Compound & Symmetry & Method & Result \\
\hline
Fm-3m Ir(111) on P-3m1 SrMg2N2(0001) & - & r2SCAN+rVV10 & shortest nearest-neighbour distance across the interface 1.93 Å; dipole-induced potential shift at the interface 2.52 eV \\
SbP$_{4}$O$_{12}$ & P2$_{1}$, monoclinic & r2SCAN meta-GGA & volume per atom 13.1 Å3/atom \\